| Compound | Space group | Method | Remark | Result |
|---|---|---|---|---|
| Mn3HgS2Te2 | P3m1 | PET-OMat-S (machine-learned potential) | not the ground state | volume of the unit cell 222.4 Å³; number of formula units Z 1 |
| KInOSe | Pmm2 | MACE-MPA-0 (machine-learned potential) | - | volume of the unit cell (4 atoms) 105.3 Å³; volume per atom 26.32 Å³ |
| Ga3 S6 Y1 | R3̄ | r²SCAN | - | volume of the unit cell (hexagonal axes) 626.1 Å³; number of atoms in the cell 30 |
| Al1 As2 O7 Rb1 | P1̄ | r²SCAN | - | volume of the unit cell 306.2 Å³; number of formula units Z 2; volume per atom 13.92 Å³ |
| Ba1 Hf1 O6 Sr1 Th1 | R3 | r²SCAN | - | volume of the unit cell (hexagonal axes, 30 atoms) 480.3 Å³ |
| lithium metasilicate | Cmc2₁ | GGA-PBEsol | - | volume of the unit cell 235.6 Å³; number of formula units Z 4 |
| Pt1 Rh2 Sc1 | P4/mmm | GGA-PBEsol | - | volume of the unit cell (4 atoms) 59.16 Å³ |
| B2 AlRu | - | r²SCAN | - | volume of the unit cell (2 atoms) 26.51 Å³ |